First-principles data

monoclinic TiPdTe4 [P2/m, monoclinic] | r2SCAN+rVV10 (remark: metallic, and in good metals electrons carry most of the heat) | ratio of bulk modulus to shear modulus 2.83 | vl 2.80 km/s | transverse wave speed cT 1.37 km/s | average elastic wave velocity vm 1.54 km/s | Debye temperature (ΘD) 154 K | κph,min 0.35 W m⁻¹ K⁻¹
orthorhombic PdLaSi2 [Cmcm, orthorhombic] | r²SCAN (remark: metallic, and in good metals electrons carry most of the heat) | ratio of bulk modulus to shear modulus 2.02 | vl 5.38 km/s | transverse wave speed cT 2.94 km/s | average elastic wave velocity vm 3.28 km/s | Debye temperature (ΘD) 361 K | κph,min 0.86 W m⁻¹ K⁻¹
hexagonal SnTi3B [P6_3/mmc, hexagonal] | r²SCAN (remark: metallic, and in good metals electrons carry most of the heat) | ratio of bulk modulus to shear modulus 1.44 | vl 6.50 km/s | transverse wave speed cT 3.91 km/s | average elastic wave velocity vm 4.32 km/s | Debye temperature (ΘD) 516 K | κph,min 1.3 W m⁻¹ K⁻¹
tetragonal SnIn3Pt4Y2 [P-4m2, tetragonal] | r²SCAN (remark: metallic, and in good metals electrons carry most of the heat) | ratio of bulk modulus to shear modulus 4.26 | vl 3.76 km/s | transverse wave speed cT 1.59 km/s | average elastic wave velocity vm 1.80 km/s | Debye temperature (ΘD) 193 K | κph,min 0.50 W m⁻¹ K⁻¹
tetragonal RhW4V5 [P4/mmm, tetragonal] | r²SCAN (remark: metallic, and in good metals electrons carry most of the heat) | ratio of bulk modulus to shear modulus 3.52 | vl 5.28 km/s | transverse wave speed cT 2.40 km/s | average elastic wave velocity vm 2.70 km/s | Debye temperature (ΘD) 332 K | κph,min 0.95 W m⁻¹ K⁻¹
orthorhombic PrRb2Cl5 [Pnma, orthorhombic] | r2SCAN+rVV10 | ratio of bulk modulus to shear modulus 1.83 | vl 3.31 km/s | transverse wave speed cT 1.86 km/s | average elastic wave velocity vm 2.07 km/s | Debye temperature (ΘD) 200 K | κph,min 0.41 W m⁻¹ K⁻¹
SrYPt2P2 [P-3m1] | r²SCAN (remark: metallic, and in good metals electrons carry most of the heat) | ratio of bulk modulus to shear modulus 2.28 | vl 4.55 km/s | transverse wave speed cT 2.39 km/s | average elastic wave velocity vm 2.68 km/s | Debye temperature (ΘD) 291 K | κph,min 0.69 W m⁻¹ K⁻¹
tetragonal Bi2CoZr4 [I4/mcm, tetragonal] | r²SCAN (remark: metallic, and in good metals electrons carry most of the heat) | ratio of bulk modulus to shear modulus 1.68 | vl 4.21 km/s | transverse wave speed cT 2.42 km/s | average elastic wave velocity vm 2.69 km/s | Debye temperature (ΘD) 281 K | κph,min 0.62 W m⁻¹ K⁻¹
tetragonal Al4Rh5Hf [P4/mmm, tetragonal] | r²SCAN (remark: metallic, and in good metals electrons carry most of the heat) | ratio of bulk modulus to shear modulus 1.94 | vl 6.10 km/s | transverse wave speed cT 3.37 km/s | average elastic wave velocity vm 3.76 km/s | Debye temperature (ΘD) 465 K | κph,min 1.2 W m⁻¹ K⁻¹
Mg4B6O12S [I-43m] | r²SCAN | ratio of bulk modulus to shear modulus 2.23 | vl 9.97 km/s | transverse wave speed cT 5.28 km/s | average elastic wave velocity vm 5.90 km/s | Debye temperature (ΘD) 820 K | κph,min 2.5 W m⁻¹ K⁻¹
CaZn2Al3 [P6/mmm] | r²SCAN (remark: metallic, and in good metals electrons carry most of the heat) | ratio of bulk modulus to shear modulus 2.15 | vl 5.44 km/s | transverse wave speed cT 2.92 km/s | average elastic wave velocity vm 3.26 km/s | Debye temperature (ΘD) 366 K | κph,min 0.89 W m⁻¹ K⁻¹
Y4GaSeS2 [P2/m] | r²SCAN (remark: metallic, and in good metals electrons carry most of the heat) | ratio of bulk modulus to shear modulus 1.66 | vl 5.28 km/s | transverse wave speed cT 3.05 km/s | average elastic wave velocity vm 3.39 km/s | Debye temperature (ΘD) 354 K | κph,min 0.78 W m⁻¹ K⁻¹
monoclinic MnCoYBaO5 [Cm, monoclinic] | r2SCAN+U (remark: metallic, and in good metals electrons carry most of the heat) | ratio of bulk modulus to shear modulus 2.02 | vl 6.22 km/s | transverse wave speed cT 3.40 km/s | average elastic wave velocity vm 3.79 km/s | Debye temperature (ΘD) 482 K | κph,min 1.3 W m⁻¹ K⁻¹
rhombohedral LaSrAsTe [R3m, rhombohedral] | r2SCAN+rVV10 | ratio of bulk modulus to shear modulus 1.59 | vl 4.14 km/s | transverse wave speed cT 2.42 km/s | average elastic wave velocity vm 2.68 km/s | Debye temperature (ΘD) 249 K | κph,min 0.48 W m⁻¹ K⁻¹
K2MnVF6 [Fm-3m] | r2SCAN+U | ratio of bulk modulus to shear modulus 2.19 | vl 5.88 km/s | transverse wave speed cT 3.13 km/s | average elastic wave velocity vm 3.50 km/s | Debye temperature (ΘD) 428 K | κph,min 1.1 W m⁻¹ K⁻¹
monoclinic W2NdRbO8 [C2/c, monoclinic] | r²SCAN | ratio of bulk modulus to shear modulus 2.10 | vl 4.68 km/s | transverse wave speed cT 2.53 km/s | average elastic wave velocity vm 2.82 km/s | Debye temperature (ΘD) 348 K | κph,min 0.93 W m⁻¹ K⁻¹
hexagonal Dy3WO9B [P6_3, hexagonal] | r²SCAN | ratio of bulk modulus to shear modulus 2.03 | vl 5.24 km/s | transverse wave speed cT 2.86 km/s | average elastic wave velocity vm 3.19 km/s | Debye temperature (ΘD) 417 K | κph,min 1.2 W m⁻¹ K⁻¹
orthorhombic NiCoGe [Pnma, orthorhombic] | r²SCAN (remark: metallic, and in good metals electrons carry most of the heat) | ratio of bulk modulus to shear modulus 2.49 | vl 5.52 km/s | transverse wave speed cT 2.82 km/s | average elastic wave velocity vm 3.16 km/s | Debye temperature (ΘD) 417 K | κph,min 1.2 W m⁻¹ K⁻¹
tetragonal Co2Nb2Y [I4/mmm, tetragonal] | r²SCAN (remark: metallic, and in good metals electrons carry most of the heat) | ratio of bulk modulus to shear modulus 2.57 | vl 5.37 km/s | transverse wave speed cT 2.72 km/s | average elastic wave velocity vm 3.05 km/s | Debye temperature (ΘD) 348 K | κph,min 0.88 W m⁻¹ K⁻¹
orthorhombic Ni4Sr3Ge4 [Immm, orthorhombic] | r²SCAN (remark: metallic, and in good metals electrons carry most of the heat) | ratio of bulk modulus to shear modulus 2.12 | vl 4.65 km/s | transverse wave speed cT 2.50 km/s | average elastic wave velocity vm 2.80 km/s | Debye temperature (ΘD) 308 K | κph,min 0.74 W m⁻¹ K⁻¹
monoclinic C8H8BrNO2 [P2_1, monoclinic] | r2SCAN+rVV10 | ratio of bulk modulus to shear modulus 2.33 | vl 3.22 km/s | transverse wave speed cT 1.68 km/s | average elastic wave velocity vm 1.88 km/s | Debye temperature (ΘD) 259 K | κph,min 0.78 W m⁻¹ K⁻¹
Sr3Au4Zn2 [C2/m] | r²SCAN (remark: metallic, and in good metals electrons carry most of the heat) | ratio of bulk modulus to shear modulus 2.59 | vl 3.09 km/s | transverse wave speed cT 1.56 km/s | average elastic wave velocity vm 1.75 km/s | Debye temperature (ΘD) 179 K | κph,min 0.41 W m⁻¹ K⁻¹
tetragonal FeVNb6 [I4/mmm, tetragonal] | r²SCAN (remark: metallic, and in good metals electrons carry most of the heat) | ratio of bulk modulus to shear modulus 3.48 | vl 5.23 km/s | transverse wave speed cT 2.39 km/s | average elastic wave velocity vm 2.69 km/s | Debye temperature (ΘD) 314 K | κph,min 0.85 W m⁻¹ K⁻¹
hexagonal SnAuTb [P6_3mc, hexagonal] | r²SCAN (remark: metallic, and in good metals electrons carry most of the heat) | ratio of bulk modulus to shear modulus 1.83 | vl 3.67 km/s | transverse wave speed cT 2.07 km/s | average elastic wave velocity vm 2.30 km/s | Debye temperature (ΘD) 239 K | κph,min 0.53 W m⁻¹ K⁻¹
tetragonal SrGeP2 [I-42d, tetragonal] | r²SCAN | ratio of bulk modulus to shear modulus 4.47 | vl 4.26 km/s | transverse wave speed cT 1.77 km/s | average elastic wave velocity vm 2.00 km/s | Debye temperature (ΘD) 206 K | κph,min 0.52 W m⁻¹ K⁻¹
monoclinic MoCaSiO5 [C2/c, monoclinic] | r2SCAN+U | ratio of bulk modulus to shear modulus 2.32 | vl 6.92 km/s | transverse wave speed cT 3.62 km/s | average elastic wave velocity vm 4.05 km/s | Debye temperature (ΘD) 524 K | κph,min 1.5 W m⁻¹ K⁻¹
cubic Rh4SrSb12 [Im-3, cubic] | r²SCAN (remark: metallic, and in good metals electrons carry most of the heat) | ratio of bulk modulus to shear modulus 1.91 | vl 4.47 km/s | transverse wave speed cT 2.48 km/s | average elastic wave velocity vm 2.76 km/s | Debye temperature (ΘD) 284 K | κph,min 0.62 W m⁻¹ K⁻¹
orthorhombic La6Si7Br3 [Pmmn, orthorhombic] | r²SCAN (remark: metallic, and in good metals electrons carry most of the heat) | ratio of bulk modulus to shear modulus 1.73 | vl 4.60 km/s | transverse wave speed cT 2.63 km/s | average elastic wave velocity vm 2.92 km/s | Debye temperature (ΘD) 293 K | κph,min 0.62 W m⁻¹ K⁻¹
Ti5Nb3 [Pmm2] | r²SCAN (remark: metallic, and in good metals electrons carry most of the heat) | ratio of bulk modulus to shear modulus 3.85 | vl 5.17 km/s | transverse wave speed cT 2.27 km/s | average elastic wave velocity vm 2.57 km/s | Debye temperature (ΘD) 293 K | κph,min 0.80 W m⁻¹ K⁻¹
tetragonal Pt7ScCa2Ge3 [I-4m2, tetragonal] | r²SCAN (remark: metallic, and in good metals electrons carry most of the heat) | ratio of bulk modulus to shear modulus 3.09 | vl 4.09 km/s | transverse wave speed cT 1.95 km/s | average elastic wave velocity vm 2.19 km/s | Debye temperature (ΘD) 248 K | κph,min 0.64 W m⁻¹ K⁻¹
monoclinic PdNb2Te4 [C2/m, monoclinic] | r²SCAN (remark: metallic, and in good metals electrons carry most of the heat) | ratio of bulk modulus to shear modulus 2.73 | vl 3.71 km/s | transverse wave speed cT 1.84 km/s | average elastic wave velocity vm 2.07 km/s | Debye temperature (ΘD) 213 K | κph,min 0.49 W m⁻¹ K⁻¹
hexagonal AuSrP [P-6m2, hexagonal] | r²SCAN (remark: metallic, and in good metals electrons carry most of the heat) | ratio of bulk modulus to shear modulus 1.75 | vl 4.06 km/s | transverse wave speed cT 2.31 km/s | average elastic wave velocity vm 2.57 km/s | Debye temperature (ΘD) 269 K | κph,min 0.60 W m⁻¹ K⁻¹